{"formula": "IrPtSn₂", "sg": "P-3m1, #164", "xc": "r2SCAN meta-GGA", "⟨V_Bader⟩(Ir) [Å³]": 21.7, "⟨V_Bader⟩(Pt) [Å³]": 22.3, "⟨V_Bader⟩(Sn) [Å³]": 17.7}
{"formula": "Hg2InSe", "sg": "C2/m", "xc": "r²SCAN+rVV10", "⟨V_Bader⟩(Hg) [Å³]": 30.2, "⟨V_Bader⟩(In) [Å³]": 21.3, "⟨V_Bader⟩(Se) [Å³]": 32.2}
{"formula": "InPO₄", "sg": "Pnma, #62", "xc": "r2SCAN meta-GGA", "⟨V_Bader⟩(In) [Å³]": 11.7, "⟨V_Bader⟩(P) [Å³]": 2.8, "⟨V_Bader⟩(O) [Å³]": 14.9}
{"formula": "Ti₂IrPdCu₂Al₂", "sg": "P-4m2, #115", "xc": "r2SCAN meta-GGA", "⟨V_Bader⟩(Ti) [Å³]": 9.5, "⟨V_Bader⟩(Ir) [Å³]": 26.4, "⟨V_Bader⟩(Pd) [Å³]": 22.8, "⟨V_Bader⟩(Cu) [Å³]": 14.8, "⟨V_Bader⟩(Al) [Å³]": 7.3}
{"formula": "C₇H₈CuIN₂O", "sg": "P-1, #2", "xc": "r²SCAN+rVV10", "⟨V_Bader⟩(N) [Å³]": 12.4, "⟨V_Bader⟩(H) [Å³]": 5.6, "⟨V_Bader⟩(Cu) [Å³]": 13.8, "⟨V_Bader⟩(C) [Å³]": 9.7, "⟨V_Bader⟩(O) [Å³]": 15.9, "⟨V_Bader⟩(I) [Å³]": 45.5}
{"formula": "CaYPd₂Al₄", "sg": "Amm2, #38", "xc": "r2SCAN meta-GGA", "⟨V_Bader⟩(Ca) [Å³]": 13.6, "⟨V_Bader⟩(Y) [Å³]": 16.5, "⟨V_Bader⟩(Pd) [Å³]": 32.3, "⟨V_Bader⟩(Al) [Å³]": 15.1}
{"formula": "In₃Ga₉Al₂", "sg": "Immm, #71", "xc": "r2SCAN meta-GGA", "⟨V_Bader⟩(In) [Å³]": 23.0, "⟨V_Bader⟩(Ga) [Å³]": 19.8, "⟨V_Bader⟩(Al) [Å³]": 14.2}
{"formula": "Ag₃InGa₉", "sg": "C2/m, #12", "xc": "r2SCAN meta-GGA", "⟨V_Bader⟩(Ag) [Å³]": 18.8, "⟨V_Bader⟩(In) [Å³]": 26.4, "⟨V_Bader⟩(Ga) [Å³]": 18.6}